Simulation summary

crystal & symmetry & method & volume of the unit cell (4 atoms) [Å³] \\
\hline
SnCdS2 & P3m1 & LDA & 97.64 \\